{"formula": "potassium lithium arsenide KLi₂As", "sg": "Pmmn", "xc": "DFT (r2SCAN)", "ε_elec from r2SCAN": 5.39}
{"formula": "GaAlTe2", "sg": "Cmc21", "xc": "DFT (r2SCAN)", "ε_elec from r2SCAN": 6.95}